Calculations on Ti2Al3Ag3 (space group #6) with HSE06 (remark: doubtful: the cells may differ in a second way, such as a distortion that only some of them made, so their differences needn't come from the stated change) yield a cell volume (Z = 1) of 132.6 Å³. Calculations on Ba4CuZn (space group #123) with HSE06 yield a cell volume of 260.7 Å³ and a number of formula units Z of 1. With r2SCAN+rVV10, we obtain for HgF2 (space group #164) a cell volume (Z = 1) of 42.06 Å³ and a volume per atom of 14.02 Å³. With r2SCAN, we obtain for Li2HfN2 (space group P-3m1) a cell volume of 49.40 Å³ and a number of formula units Z of 1. Calculations on NiAs-type LaI with r2SCAN yield a cell volume (4 atoms) of 134.1 Å³ and a volume per atom of 33.52 Å³. Calculations on K3Mo2Cl9 (space group P63/mmc) with PBE yield a cell volume of 785.6 Å³ and a number of formula units Z of 2. Calculations on ordered LuTa0.5Nb0.5O4 (space group #5) with SevenNet-l3i5 (machine-learned potential) yield a cell volume (24 atoms) of 289.5 Å³. With LDA, we obtain for K2ZrO3 (space group #65) a cell volume (12 atoms) of 181.7 Å³. Calculations on PbSnCSe (space group #156) with rev-vdW-DF2 yield a cell volume of 100.6 Å³ and a number of formula units Z of 1. Calculations on Mg2Cd3HgTe6 (space group Cm) with MACE-MPA-0 (machine-learned potential) yield a cell volume of 868.8 Å³ and a number of formula units Z of 2. Calculations on ordered TaW0.5Mo0.5Se4 (space group #156) with rVV10 yield a cell volume of 266.0 Å³ and a number of atoms in the cell of 12. Calculations on KCs4CuO2Se (space group P4/mmm) with r2SCAN yield a cell volume of 311.7 Å³ and a number of atoms in the cell of 9.